Computed values

r²SCAN with HSE06 band edges predicts that a fluorine-on-oxygen substitution (F_O) in BaMoO₄ [P2₁/m] (2e site (0.36, 0.25, 0.01)) (remark: further charges may be stable) has a ZPL (h⁺ capture at q = 0) of 4.04 eV, a d_FC (hole capture, initial charge state 0) of 1.15 eV, an avg. phonon energy (h⁺ capture at q = 0) of 71 meV, a classical nonradiative hole-trapping barrier (defect charge 0 before capture) of 1.81 eV, a PL peak position for radiative hole capture by the 0 charge state of 2.89 eV and an emission linewidth at 300 K for hole capture by the 0 charge state of 0.72 eV.

r²SCAN with HSE06 band edges predicts that In on Zn's site in La3ZnAlS7 [P63] (remark: further charges may be stable) has a ZPL (h⁺ capture at q = 0) of 2.23 eV, a d_FC (hole capture, initial charge state 0) of 0.62 eV, an avg. phonon energy (h⁺ capture at q = 0) of 27 meV, a lower-bound Huang-Rhys factor for capture of a hole by the defect with charge 0 of 23.1, a classical nonradiative hole-trapping barrier (defect charge 0 before capture) of 1.03 eV and a PL peak position for radiative hole capture by the 0 charge state of 1.60 eV.

r²SCAN+rVV10 with HSE06 band edges predicts that a nitrogen-on-oxygen substitution (N_O) in C₁₈H₁₂Lu₂O₁₄ [P1̄] (on the 2i (0.03, 0.54, 0.62) site) has a ZPL (h⁺ capture at q = -1) of 2.75 eV, a d_FC (hole capture, initial charge state -1) of 0.97 eV, an avg. phonon energy (h⁺ capture at q = -1) of 92 meV, a classical nonradiative hole-trapping barrier (defect charge -1 before capture) of 0.81 eV, a PL peak position for radiative hole capture by the -1 charge state of 1.77 eV and an emission linewidth at 300 K for hole capture by the -1 charge state of 0.73 eV.

r²SCAN with HSE06 band edges gives Br on S's site in ternary skutterudite Ge3Ir2S3 [R-3] (site 18f at 0.03 0.19 0.83) a ZPL (h⁺ capture at q = -1) of 0.91 eV, a d_FC (hole capture, initial charge state -1) of 0.40 eV, an avg. phonon energy (h⁺ capture at q = -1) of 20 meV, a lower-bound Huang-Rhys factor for capture of a hole by the defect with charge -1 of 20.3, a classical nonradiative hole-trapping barrier (defect charge -1 before capture) of 0.16 eV and a PL peak position for radiative hole capture by the -1 charge state of 0.51 eV.

HSE06 gives a chromium-on-gallium substitution (Cr_Ga) in CuAu-ordered In₀.₅Ga₀.₅P [P4̄m2] a no-phonon line energy for electron trapping by the defect in charge state 0 of 1.04 eV, a relaxation energy E_rel (electron capture, initial charge 0) of 0.22 eV, an avg. phonon energy (e⁻ capture at q = 0) of 33 meV, a Huang–Rhys factor S (lower bound, electron capture, q = 0) of 6.5, a classical barrier for nonradiative electron capture in the 0 charge state of 0.79 eV and a photoluminescence peak energy for radiative recombination of a conduction-band electron with the defect in charge state 0 of 0.83 eV.

r²SCAN with HSE06 band edges predicts that Cr on Cu's site in 2H-CuInO2 [P63/mmc] has a ZPL (h⁺ capture at q = 0) of 1.20 eV, a d_FC (hole capture, initial charge state 0) of 0.26 eV, an avg. phonon energy (h⁺ capture at q = 0) of 70 meV, a lower-bound Huang-Rhys factor for capture of a hole by the defect with charge 0 of 3.8, a classical nonradiative hole-trapping barrier (defect charge 0 before capture) of 0.84 eV and a PL peak position for radiative hole capture by the 0 charge state of 0.94 eV.

r²SCAN with HSE06 band edges gives the beryllium vacancy (V_Be) in K₂Na₄Be₂O₅ [P4₂/mnm] a no-phonon line energy for electron trapping by the defect in charge state -1 of 1.13 eV, a relaxation energy E_rel (electron capture, initial charge -1) of 0.93 eV, an avg. phonon energy (e⁻ capture at q = -1) of 45 meV, a Huang–Rhys factor S (lower bound, electron capture, q = -1) of 20.6 and a classical barrier for nonradiative electron capture in the -1 charge state of 0.01 eV.

r²SCAN with HSE06 band edges predicts that the sulfur vacancy (V_S) in YPS₄ [I4₁/acd] (at (x, y, z) = (0.09, 0.11, 0.0), Wyckoff 32g) (remark: further charges may be stable) has a no-phonon line energy for electron trapping by the defect in charge state +1 of 2.13 eV, a relaxation energy E_rel (electron capture, initial charge +1) of 0.97 eV, an avg. phonon energy (e⁻ capture at q = +1) of 39 meV, a Huang–Rhys factor S (lower bound, electron capture, q = +1) of 24.6, a classical barrier for nonradiative electron capture in the +1 charge state of 0.35 eV and a photoluminescence peak energy for radiative recombination of a conduction-band electron with the defect in charge state +1 of 1.16 eV.